1. C15 Laves phase Rh2Ce: r²SCAN hydrostatic bulk modulus 146 GPa [experimental value: bulk modulus = 70 GPa (approximate value)]
2. IrRh2CaC (P4/mmm, tetragonal): r²SCAN hydrostatic bulk modulus 197 GPa